{"formula": "PtTa2Se6", "sg": "C2/m, monoclinic", "xc": "r2SCAN+D4", "magnetic moment per atom [μB per atom]": 0.00}
{"formula": "KTlC4", "sg": "P-3m1", "xc": "r2SCAN+rVV10", "magnetic moment per atom [μB per atom]": 0.00}
{"formula": "rhombohedral arsenic(III) telluride", "xc": "vdW-DF3-opt2", "magnetic moment per atom [μB per atom]": 0.00}
{"formula": "K2PdI6", "sg": "P4/mnc, tetragonal", "xc": "r2SCAN+rVV10", "magnetic moment per atom [μB per atom]": 0.00}
{"formula": "CuC6N2H8Cl", "sg": "C2/c, monoclinic", "xc": "r2SCAN+rVV10", "magnetic moment per atom [μB per atom]": 0.00}
{"formula": "Fr2CeI4Br2", "sg": "C2/m, monoclinic", "xc": "r2SCAN+rVV10", "magnetic moment per atom [μB per atom]": 0.00}
{"formula": "Sr2MgF6", "sg": "I4/mmm, tetragonal", "xc": "HSE06 hybrid DFT", "magnetic moment per atom [μB per atom]": 0.00}
{"formula": "K2C6Te", "sg": "P-3m1, trigonal", "xc": "r2SCAN+rVV10", "magnetic moment per atom [μB per atom]": 0.00}
{"formula": "Li3LaAs2", "sg": "P-3m1, trigonal", "xc": "DFT (PBE)", "magnetic moment per atom [μB per atom]": 0.00}
{"formula": "CPNCl2", "sg": "Pnma", "xc": "r2SCAN+D4", "magnetic moment per atom [μB per atom]": 0.00}
{"formula": "PrNiHgH2", "sg": "P63/mmc", "xc": "r2SCAN meta-GGA", "remark": "4f moments left out", "magnetic moment per atom [μB per atom]": 0.00}
{"formula": "Cs2Tl3Mg2F9", "sg": "I4/mmm, tetragonal", "xc": "r2SCAN+rVV10", "magnetic moment per atom [μB per atom]": 0.00}